Computed values

DFT (LDA) run on Zn2AsBr (P3m1) finished: cell volume V = 289.7 Å³, number of formula units Z = 3, volume per atom = 24.14 Å³
DFT (PBEsol) run on Ta3Nb3P2N4 (P1) finished: cell volume V = 148.8 Å³, number of formula units Z = 1
r2SCAN+rVV10 run on Sc2TaS5 (P-1) finished: cell volume V = 1325 Å³, number of formula units Z = 8
DFT (r2SCAN) run on Ti2CN (P-6m2) finished: cell volume V (Z = 1) = 46.12 Å³
r2SCAN+U run on Na2MoO4 (Cmcm) finished: cell volume V = 416.4 Å³, number of atoms in the cell = 28
PET-OMAD-S (machine-learned potential) run on Mg6Pd8PbAs (P2/m) finished: cell volume V (16 atoms) = 255.4 Å³, volume per atom = 15.96 Å³
PET-OMAD-S+D3(BJ) (machine-learned potential) run on 87R-SiC (R3m) finished: cell volume V (hexagonal axes, 174 atoms) = 1769 Å³
RPBE run on Pt (Fm-3m) finished: cell volume V (4 atoms) = 63.53 Å³, volume per atom = 15.88 Å³
r2SCAN+rVV10 run on InSb2Te (P4/mmm) finished: cell volume V (Z = 1) = 116.8 Å³, volume per atom = 29.19 Å³
DFT (PBEsol) run on K2NiF4-type Ba2RuO4 (I4/mmm) finished: cell volume V = 207.8 Å³, number of formula units Z = 2
DFT (PBEsol) run on AuAgHg2 (Pmm2) finished: cell volume V (Z = 1) = 75.10 Å³
DFT (r2SCAN) run on TlSr2SbO6 (P21/c) finished: cell volume V (20 atoms) = 280.4 Å³
DFT (r2SCAN) run on Y2Cu3O6 (C2/m) finished: cell volume V (22 atoms) = 270.8 Å³
r2SCAN+rVV10 run on Cs10PdP4S16 (P42/mmc) finished: cell volume V (Z = 2) = 1977 Å³
r2SCAN+rVV10 run on K3PdF5 (Pnma) finished: cell volume V (36 atoms) = 639.7 Å³
DFT (PBEsol) run on Na2Li2OSe (R3m) finished: cell volume V (hexagonal axes, 18 atoms) = 297.6 Å³
r2SCAN+rVV10 run on Au2WSiTe5 (P-1) finished: cell volume V = 993.6 Å³, number of formula units Z = 4, volume per atom = 27.60 Å³
DFT (LDA) run on HfTaAl2 (Cmmm) finished: cell volume V = 134.3 Å³, number of formula units Z = 2
SevenNet-0 (machine-learned potential) run on VCo3Ni2 (C2/m) (remark: doubtful: it relaxed to a cell whose proportions differ from the given one's by over 8%) finished: cell volume V (Z = 2) = 130.0 Å³
EAM (force field) run on Fe2Ni (P-3m1) finished: cell volume V = 34.28 Å³, number of atoms in the cell = 3
r2SCAN+rVV10 run on Os4Rh5 (I4/mmm) finished: cell volume V (18 atoms) = 247.5 Å³
WC run on SrMgAg (I4/mmm) finished: cell volume V (Z = 4) = 330.6 Å³
SevenNet-0 (machine-learned potential) run on Sc2RuFeO6 (R3) finished: cell volume V (hexagonal axes) = 340.6 Å³, number of formula units Z = 3
r2SCAN+U run on Co3ZrO5 (Pca21) finished: cell volume V = 835.9 Å³, number of atoms in the cell = 72